Computed values

MgIr$_3$P$_2$ (space group C2/m) was studied in r2SCAN meta-GGA, where its hull distance equals 61 meV/atom, its cohesive energy per atom equals 5.54 eV per atom, its total density of states (TDOS) at E$_F$ equals 0.24 per eV per atom, its γ$_{band}$ equals 3.42 mJ/(mol K²), its mass density equals 12.14 g/cm3 and its SOC-corrected formation energy equals -0.536 eV per atom.
TbNi5Ge3 (space group Pnma) was studied in r2SCAN meta-GGA, where its hull distance equals 0.0 meV/atom, its total density of states (TDOS) at E$_F$ equals 0.46 per eV per atom, its γ$_{band}$ equals 9.72 mJ/(mol K²) and its mass density equals 9.03 g/cm3.